{"compound": "HfZrSSe3", "space_group": "Cm", "system": "two-dimensional (2D) nanosheet, 1 layer", "method": "r2SCAN+D3(BJ)", "mean distance to the nearest neighbour [Å]": 2.609, "height between the outermost atoms [Å]": 3.170, "lattice constant a [Å]": 3.742, "lattice constant b [Å]": 6.477}
{"compound": "CaIn2Ge2", "space_group": "P-3m1", "method": "DFT (r2SCAN)", "mean interband ε2 from 800 to 2500 nm": 6.2}